DFT results

1. CuNi2TeO6 (P1), temperature: 300, mass of: Cu, mass: 107.9: Boltzmann equation in the hybrid HSE06, with Cu's mass set to 107.9 (remark: without scattering by spins) lattice thermal conductivity along b at 300 K by the Boltzmann equation in HSE06, with one element's mass changed 6.40 W/(m K), lattice thermal conductivity along c at 300 K by the Boltzmann equation in HSE06, with one element's mass changed 7.20 W/(m K)